Calculated properties

crystal	space group	case	method	remark	result
SnNiSb	Pmn21	substitutional Pd on the Ni site, 1 out of 8	AM05	-	density of states N(E) averaged over approximately EF ± 0.4 eV 0.384 states/eV per atom
MgAg2Br4	I-42m	-	r2SCAN+rVV10	-	energy above the convex hull 87 meV per atom; energy of cohesion 2.91 eV atom⁻¹; calculated density 4.44 g/cm³
HgRhF6	R-3	-	r²SCAN	-	ab-plane effective electron mass 27 m0; me*[001] 9.1 m0
Sn3Mg	Pm-3m	-	r²SCAN	metallic, and in good metals electrons carry most of the heat	B/G 4.21; P-wave velocity VP 3.29 km/s; transverse speed of sound 1.40 km/s; vm 1.58 km/s; Debye characteristic temperature 160 K; minimum lattice thermal conductivity κ_min 0.39 W/mK
CrOF	Pmmn	-	r2SCAN + SOC	-	MAE density 0.23 MJ/m³; magnetic anisotropy energy (MAE) 0.046 meV per magnetic atom
Fe3O16P2	P-1	-	r2SCAN+U+rVV10	-	total magnetic moment per atom 0.00 μB per atom
VCr2Si	Ama2	-	r²SCAN	-	product of resistivity and electron mean free path along the least favourable axis 19.9 ×10⁻¹⁶ Ω m²
Al3Zr5C	P63/mcm	-	r²SCAN	-	unscreened plasma energy ħω_pl 3.5 eV; Fermi-surface rms of the electron group velocity 0.36 ×10⁶ m/s; ħω_ln 7.4 meV; λ-weighted rms phonon frequency √⟨ω²⟩ 15 meV; EPC constant λ × second moment of the phonon energy ⟨ω²⟩ 280 meV²; median phonon energy weighted by α²F(ω)/ω 5.8 meV